[r2SCAN] Ni2IrZn6 (P-3m1): ε″ (interband, 3 eV) = 11, ε″ (interband, 5 eV) = 8.9
[PBE0] quartz (SiO2) (P3_221), N_O-P_Si: (+/0) thermodynamic transition level above the valence band edge = 2.04 eV
[r2SCAN] Hf3In2 (R-3m), at 0.5 GPa: length of lattice vector a = 4.937 Å, c-axis length = 15.28 Å, calculated density = 11.82 g cm⁻³, mean nearest-neighbour distance = 2.958 Å, shortest In–neighbor distance in the first coordination shell = 2.883 Å, maximum distance from In to its first-shell neighbors = 3.606 Å
[r2SCAN] Li2CaNbF8 (I-4): depth of the other spin channel's band edge below the valence band maximum = 4.62 eV, opposite-spin conduction band edge above the CBM = 0.61 eV
[r2SCAN+rVV10] tetragonal germanium dioxide (110) covered by β-BaB2O4 (11-20): work of interfacial separation = 0.634 J m⁻², smallest cross-interface atomic separation = 1.78 Å, interface dipole Δ = -2.04 eV
[r2SCAN] MgZn2Ga5 (Immm): average QTAIM charge of Mg = 1.41 e, average QTAIM charge of Zn = -0.38 e, average QTAIM charge of Ga = -0.13 e
[r2SCAN] Cu2WO4 (P-1): shear modulus = 25 GPa, modulus of elasticity = 66 GPa
[HISS] ZnWO4(001) surface (P2_1/c), 5.1 Å thick film: valence band maximum below the vacuum level = 9.0 eV